First-principles data

| compound | space group | system | method | result |
|---|---|---|---|---|
| Cs2S2O3 | P21/c | - | r2SCAN | energy above the ground-state hull 44 meV/atom; E<sub>coh</sub> per atom 3.93 eV atom⁻¹; volumetric mass density 3.70 g/cm³ |
| Pt2SnO6 | C2/m | at 300 K | r2SCAN+rVV10 | phonon frequency at which cumulative κ<sub>lat</sub> reaches 50% of the total 98 cm-1; phonon frequency at which cumulative κ<sub>lat</sub> reaches 90% of the total 215 cm-1 |
| ordered Ge<sub>0.5</sub>Si<sub>0.5</sub>O<sub>2</sub> | P3<sub>1</sub>21 | - | DD-r2SCANH with spin-orbit coupling | calculated electronic band gap 8.89 eV |
| In2Sn3Si2 | Cmcm | - | r2SCAN | calculated electronic band gap 0.00 eV |